{"compound": "MnSbF₈", "space_group": "Cc", "method": "r²SCAN+U+rVV10", "volume of the unit cell (40 atoms) [Å³]": 667.6}
{"compound": "BaSrCu₂Ge₆", "space_group": "Amm2", "method": "MACE-MPA-0 (machine-learned potential)", "cell volume [Å³]": 428.6, "number of formula units Z": 2}
{"compound": "bromargyrite (AgBr)", "method": "LDA", "unit-cell volume [Å³]": 173.0, "number of atoms in the cell": 8}
{"compound": "Pt6Cu5In", "space_group": "P2/m", "method": "r²SCAN", "unit-cell volume (12 atoms) [Å³]": 169.4}